DFT results

## beryllium sulfide (BeS) (space group P-3m1), biaxial ε_∥ = -1%, (0001) plane
PBEsol+D3(BJ) results
lowest optical phonon at the zone centre (negative if imaginary): 167.7 cm⁻¹

## InAl3AsSb3 (space group R3m)
PBEsol results
lowest optical phonon at the zone centre (negative if imaginary): 32.14 cm⁻¹
mean lattice thermal conductivity at 300 K: 10.46 W/(m K)
lattice thermal conductivity across the c axis at 300 K: 12.70 W/(m K)
mean lattice thermal conductivity at 300 K with a single isotope of each element: 10.55 W/(m K)

## AlInO2Cl2 (space group Pmm2)
LDA results
lowest optical phonon at the zone centre (negative if imaginary): 70.86 cm⁻¹

## Cs2SeI4 (space group I4/mmm), -2.4% biaxial strain in the (001) plane
r2SCAN results
lowest optical phonon at the zone centre (negative if imaginary): 13.13 cm⁻¹
mean electronic relative permittivity: 3.754
long-wavelength refractive index (mean over directions): 1.938

## W8NbMo (space group P-1)
PET-OMAD-S (machine-learned potential) results
lowest optical phonon at the zone centre (negative if imaginary): 132.1 cm⁻¹

## La4AlGa3 (space group Cm)
r2SCAN results
lowest optical phonon at the zone centre (negative if imaginary): 67.71 cm⁻¹

## Ta2Nb2AsN3 (space group Pmm2)
PBEsol results
lowest optical phonon at the zone centre (negative if imaginary): 80.79 cm⁻¹

## Bi4Te3O4 (space group Amm2)
r2SCAN results
lowest optical phonon at the zone centre (negative if imaginary): -69.12 cm⁻¹

## Mn2Co3Al (space group Cmmm), biaxial ε_∥ = +1.5%, (100) plane
MACE-MPA-0 (machine-learned potential) results
lowest optical phonon at the zone centre (negative if imaginary): 131.6 cm⁻¹

## MgZn3Se3Te (space group R3m)
MACE-MPA-0 (machine-learned potential) results
lowest optical phonon at the zone centre (negative if imaginary): 34.49 cm⁻¹

## K2LaTlI6 (space group R3), cell parameters taken from K2YTlI6
r2SCAN results
lowest optical phonon at the zone centre (negative if imaginary): 23.88 cm⁻¹
mean electronic relative permittivity: 3.536
long-wavelength refractive index (mean over directions): 1.881
birefringence (extraordinary less ordinary index): 0.002

## lead sesquioxide (Pb2O3) (space group P21/c), P = 12 GPa
PBEsol results
lowest optical phonon at the zone centre (negative if imaginary): 48.11 cm⁻¹

## Mg2Zn3S4Se (space group Imm2)
PET-OMAD-S (machine-learned potential) results
lowest optical phonon at the zone centre (negative if imaginary): 45.76 cm⁻¹

## MgHgZn3S5 (space group Imm2)
PET-MAD-S 1.6 (machine-learned potential) results
lowest optical phonon at the zone centre (negative if imaginary): 26.31 cm⁻¹

## MnFeZn2 (space group Fm-3m)
PBEsol results
lowest optical phonon at the zone centre (negative if imaginary): 194.4 cm⁻¹

## Cs2RbZn3H9 (space group R-3m)
r2SCAN results
lowest optical phonon at the zone centre (negative if imaginary): -632.8 cm⁻¹

## Cu2SnCl6 (space group R3)
rVV10 results
lowest optical phonon at the zone centre (negative if imaginary): 62.50 cm⁻¹

## PbSbNO2 (space group Ima2)
PBEsol results
lowest optical phonon at the zone centre (negative if imaginary): -90.96 cm⁻¹

## Ga2SeS (space group P3m1), +1.5% uniaxial strain along [1-100], other dimensions held
r2SCAN+D3(BJ) results
lowest optical phonon at the zone centre (negative if imaginary): 19.15 cm⁻¹

## WTa3 (space group Cmmm)
GAM results
lowest optical phonon at the zone centre (negative if imaginary): 69.70 cm⁻¹

## K3HCl2 (space group P-3m1)
PBEsol results
lowest optical phonon at the zone centre (negative if imaginary): 66.32 cm⁻¹
mean electronic relative permittivity: 2.511
long-wavelength refractive index (mean over directions): 1.585
birefringence (extraordinary less ordinary index): -0.004

## Hf2GaBi3 (space group P-4m2), -4.5% biaxial strain in the (001) plane
PBEsol results
lowest optical phonon at the zone centre (negative if imaginary): 66.90 cm⁻¹

## PbSe2 (space group I4/mcm), +1.5% biaxial strain in the (001) plane, other dimensions held
GFN1-xTB (tight binding) results
lowest optical phonon at the zone centre (negative if imaginary): 45.69 cm⁻¹

## Na2Pd3O4 (space group Immm), uniaxial strain ε = +1% along [001]
HSE06 results
lowest optical phonon at the zone centre (negative if imaginary): 73.21 cm⁻¹

## LuSc3N4 (space group P4/mmm)
r2SCAN results
lowest optical phonon at the zone centre (negative if imaginary): 147.4 cm⁻¹

## gadolinium pyrosilicate (Gd2Si2O7) (space group C2/m), P = 5 GPa
rigid-ion Morse (force field) results
lowest optical phonon at the zone centre (negative if imaginary): 97.23 cm⁻¹

## Sn3Ge2C (space group I-4m2), +1% uniaxial strain along [001]
PET-OMAD-S (machine-learned potential) results
lowest optical phonon at the zone centre (negative if imaginary): 43.36 cm⁻¹

## calcium gallate (CaGa2O4) (space group Cmcm), cell parameters taken from CaIn2O4
PBEsol results
lowest optical phonon at the zone centre (negative if imaginary): -257.5 cm⁻¹
mean electronic relative permittivity: 5.190
long-wavelength refractive index (mean over directions): 2.278
lab value: unstrained CaGa2O4 (phase not stated): refractive index 1.751 (at 589 nm, least principal value)

## C2H8FN4O4P (space group Cc)
r2SCAN+D3(BJ) results
lowest optical phonon at the zone centre (negative if imaginary): 28.00 cm⁻¹

## NiPd3In2 (space group P-3m1)
HSE06 results
lowest optical phonon at the zone centre (negative if imaginary): 64.60 cm⁻¹

## LiCaAs (space group P4/nmm)
PBEsol results
lowest optical phonon at the zone centre (negative if imaginary): 108.1 cm⁻¹

## MgZrAuZn (space group F-43m)
WC results
lowest optical phonon at the zone centre (negative if imaginary): 111.7 cm⁻¹